DFT results

monoclinic Li₆CoOF₆ [#12]; r2SCAN+U shifted to the HSE06 gap; onset of direct absorption at 1 per μm: 4.15 eV; calculated onset above band gap: 0.23 eV; onset of direct absorption at 10 per μm: 5.56 eV; direct absorption at 589 nm: 0.00 per μm; efficiency of an ideal solar cell 0.5 μm thick by direct absorption: 0.0 %
orthorhombic Na₂MgSe₂ [#72]; r2SCAN+rVV10 shifted to the HSE06 gap; onset of direct absorption at 1 per μm: 3.25 eV; calculated onset above band gap: 0.10 eV; onset of direct absorption at 10 per μm: 4.23 eV; direct absorption at 589 nm: 0.00 per μm; efficiency of an ideal solar cell 0.5 μm thick by direct absorption: 2.5 %
monoclinic Rb₅LiNiSi₂O₈ [#15]; r2SCAN+U shifted to the HSE06 gap; onset of direct absorption at 1 per μm: 5.38 eV; calculated onset above band gap: 0.86 eV; onset of direct absorption at 10 per μm: 6.06 eV; direct absorption at 589 nm: 0.00 per μm; efficiency of an ideal solar cell 0.5 μm thick by direct absorption: 0.0 %
monoclinic BaMnSi₂S₆ [#15]; r2SCAN shifted to the HSE06 gap; onset of direct absorption at 1 per μm: 3.42 eV; calculated onset above band gap: 0.28 eV; onset of direct absorption at 10 per μm: 4.07 eV; direct absorption at 589 nm: 0.00 per μm; efficiency of an ideal solar cell 0.5 μm thick by direct absorption: 1.6 %
C9H10AgNO2 [P21]; r2SCAN+rVV10 shifted to the HSE06 gap; onset of direct absorption at 1 per μm: 4.91 eV; calculated onset above band gap: 0.11 eV; onset of direct absorption at 10 per μm: 5.17 eV; direct absorption at 589 nm: 0.00 per μm; efficiency of an ideal solar cell 0.5 μm thick by direct absorption: 0.0 %
trigonal BaYIO₆ [#149]; r2SCAN shifted to the HSE06 gap; onset of direct absorption at 1 per μm: 5.02 eV; calculated onset above band gap: 0.84 eV; onset of direct absorption at 10 per μm: 5.40 eV; direct absorption at 589 nm: 0.00 per μm; efficiency of an ideal solar cell 0.5 μm thick by direct absorption: 0.0 %
monoclinic LiLuW₂O₈ [#13]; r2SCAN shifted to the HSE06 gap; onset of direct absorption at 1 per μm: 5.28 eV; calculated onset above band gap: 0.17 eV; onset of direct absorption at 10 per μm: 5.33 eV; direct absorption at 589 nm: 0.00 per μm; efficiency of an ideal solar cell 0.5 μm thick by direct absorption: 0.0 %
Mg2NiI6 [P-31m]; r2SCAN+U+rVV10 shifted to the HSE06 gap; onset of direct absorption at 1 per μm: 2.93 eV; calculated onset above band gap: 0.06 eV; onset of direct absorption at 10 per μm: 3.05 eV; direct absorption at 589 nm: 0.00 per μm; efficiency of an ideal solar cell 0.5 μm thick by direct absorption: 5.4 %
orthorhombic Fr₄RbBr₅ [#71]; r2SCAN+rVV10 shifted to the HSE06 gap; onset of direct absorption at 1 per μm: 5.14 eV; calculated onset above band gap: 0.08 eV; onset of direct absorption at 10 per μm: 6.00 eV; direct absorption at 589 nm: 0.00 per μm; efficiency of an ideal solar cell 0.5 μm thick by direct absorption: 0.0 %
monoclinic BaEu₂F₈ [#12]; r2SCAN shifted to the HSE06 gap; onset of direct absorption at 1 per μm: 5.27 eV; calculated onset above band gap: 0.02 eV; onset of direct absorption at 10 per μm: 6.68 eV; direct absorption at 589 nm: 0.00 per μm; efficiency of an ideal solar cell 0.5 μm thick by direct absorption: 0.0 %
triclinic C₂₀H₂₂Ag₂F₁₂O₄S₄ [#2]; r2SCAN+rVV10 shifted to the HSE06 gap; onset of direct absorption at 1 per μm: 3.74 eV; calculated onset above band gap: 0.01 eV; onset of direct absorption at 10 per μm: 3.79 eV; direct absorption at 589 nm: 0.00 per μm; efficiency of an ideal solar cell 0.5 μm thick by direct absorption: 0.4 %
triclinic C₁₅H₁₂Cl₂N₂O₂ [#2]; r2SCAN+rVV10 shifted to the HSE06 gap; onset of direct absorption at 1 per μm: 3.47 eV; calculated onset above band gap: 0.00 eV; onset of direct absorption at 10 per μm: 3.50 eV; direct absorption at 589 nm: 0.00 per μm; efficiency of an ideal solar cell 0.5 μm thick by direct absorption: 1.4 %
RbCdInBr6 [P312]; r2SCAN+rVV10 shifted to the HSE06 gap; onset of direct absorption at 1 per μm: 4.10 eV; calculated onset above band gap: 0.21 eV; onset of direct absorption at 10 per μm: 4.55 eV; direct absorption at 589 nm: 0.00 per μm; efficiency of an ideal solar cell 0.5 μm thick by direct absorption: 0.0 %
monoclinic SrMnTaO₅ [#15]; r2SCAN+U shifted to the HSE06 gap; onset of direct absorption at 1 per μm: 2.96 eV; calculated onset above band gap: 0.07 eV; onset of direct absorption at 10 per μm: 3.18 eV; direct absorption at 589 nm: 0.00 per μm; efficiency of an ideal solar cell 0.5 μm thick by direct absorption: 4.8 %
Zr3TiF15 [C2/c]; r2SCAN+U shifted to the HSE06 gap; onset of direct absorption at 1 per μm: 3.56 eV; calculated onset above band gap: 0.45 eV; onset of direct absorption at 10 per μm: 7.74 eV; direct absorption at 589 nm: 0.00 per μm; efficiency of an ideal solar cell 0.5 μm thick by direct absorption: 1.0 %
monoclinic Rb₂Y₂NpS₆ [#12]; r2SCAN+rVV10 shifted to the HSE06 gap; onset of direct absorption at 1 per μm: 3.23 eV; calculated onset above band gap: 0.18 eV; onset of direct absorption at 10 per μm: 4.03 eV; direct absorption at 589 nm: 0.00 per μm; efficiency of an ideal solar cell 0.5 μm thick by direct absorption: 1.6 %